[r2SCAN+rVV10] strontium hydride (001)/tetragonal lead titanate (100): ideal work of separation = 1.42 J/m², shortest interatomic distance across the interface = 1.81 Å, interface dipole Δ = -0.02 eV
[r2SCAN+rVV10] SrBi2Te4 (space group R-3m): average volume per atom = 35.8 Å³ per atom
[r2SCAN+rVV10 with HSE06 band edges] BaSrGeS4 (space group P2_1/m), V_{Ge} (remark: By its imaginary polar vibration the perfect crystal would distort at 0 K, and these numbers are for the undistorted form): ZPL position for hole capture by a center of charge -4 = 2.05 eV, lattice relaxation energy for hole capture by the -4 charge state = 0.67 eV, mean energy of the phonons coupled to hole capture by a centre of charge -4 = 17 meV, lower limit on the Huang–Rhys factor for hole capture by a center of charge -4 = 38.8, classical barrier for nonradiative hole capture in charge state -4 = 0.70 eV, free-to-bound emission peak (radiative hole capture, initial q = -4) = 1.37 eV
[r2SCAN+rVV10] potassium lutetium sulfide (10-14)/copper aluminum diselenide (110): ideal work of separation = 0.616 J/m², shortest interatomic distance across the interface = 2.27 Å, interface dipole Δ = -1.35 eV
[DFT-r2SCAN] TiAs2 (titanium diarsenide) (space group I4/mcm): free-carrier plasma frequency = 2.28 eV, root-mean-square Fermi velocity = 3.99 ×10⁵ m/s, ρ·λ = 38.9 ×10⁻¹⁶ Ω m², lowest free-carrier plasma energy = 1.99 eV, maximum plasma energy ħω_p = 2.77 eV, resistivity scaling figure of merit ρλ for the best axis = 27.3 ×10⁻¹⁶ Ω m²
[DFT-r2SCAN] CuAgAl2 (space group P4/mmm): real part ε_1 of the complex permittivity for 633 nm light = -21, absorptive part ε_2 of the complex permittivity for 633 nm light = 18
[DFT-r2SCAN] YCu8Zn3 (space group P3m1): density of states at the Fermi level = 0.40 per eV per atom
[r2SCAN+rVV10] ordered Ba0.5Ca0.5Se (space group R3m): mean Bader atomic volume of barium = 28.3 Å3, mean Bader atomic volume of calcium = 14.3 Å3, mean Bader atomic volume of selenium = 39.7 Å3